Compound	Theory	Interface energy E$_{int}$ [J/m²]
ZrNi2Si2 on c-BN(001)	DFT-r2SCAN	3.60
Ta$_5$B$_6$/O-terminated diamond(100) Schottky contact	DFT-r2SCAN	-2.80
TiSi/BeTe(001) Schottky contact	DFT-r2SCAN	0.95
Rh2Ge on InP(001)	DFT-r2SCAN	0.15
Ir2Si on O-terminated diamond(001)	DFT-r2SCAN	-0.96
WC/α-Ga$_2$O$_3$(0001) Schottky contact	DFT-r2SCAN	1.13
WSi2 on Si(001)	DFT-r2SCAN	1.71
YAs/ZnTe(110) Schottky contact	DFT-r2SCAN	0.256
HfMo$_2$/c-BN(110) Schottky contact	DFT-r2SCAN	3.36
Hf5Si3 on 6H-SiC(000-1)	DFT-r2SCAN	1.71
Ta/F-terminated diamond(100) Schottky contact	DFT-r2SCAN	-1.50
V$_5$Si$_3$/AlSb(110) Schottky contact	DFT-r2SCAN	1.76